- NiAs-type VP (P63/mmc): GGA-PBEsol volume of the conventional unit cell 51.48 Å³, number of formula units Z 2